Computed values

Task: estimate the r2SCAN's bands fitted to HSE06's (with spin-orbit coupling) result for HgP2 (Pna21) (temperature: 600, bands: hse06, carriers: holes, doping: 19).
Answer: band gap of the bands used, in HSE06 with spin-orbit coupling 1.95 eV

Task: estimate the r2SCAN's bands fitted to HSE06's (with spin-orbit coupling) result for CuAgAsP3 (P21/c) (temperature: 600, bands: hse06, carriers: electrons, doping: 19).
Answer: band gap of the bands used, in HSE06 with spin-orbit coupling 0.85 eV

Q: What does r2SCAN's bands fitted to HSE06's (with spin-orbit coupling) give for LiZr2RhIrCuSn2 (R3m) (temperature: 600, bands: hse06, carriers: holes, doping: 19)?
A: The band gap of the bands used, in HSE06 with spin-orbit coupling is 0.95 eV.

Q: What does r2SCAN's bands fitted to HSE06's (with spin-orbit coupling) give for spinel CdIn2Se4 (Fd-3m) (temperature: 600, bands: hse06, carriers: holes, doping: 19)?
A: The band gap of the bands used, in HSE06 with spin-orbit coupling is 1.10 eV.

Q: What does r2SCAN's bands fitted to HSE06's (with spin-orbit coupling) give for Ca2ZnP2 (Cmc21)?
A: The band gap of the bands used, in HSE06 with spin-orbit coupling is 1.68 eV.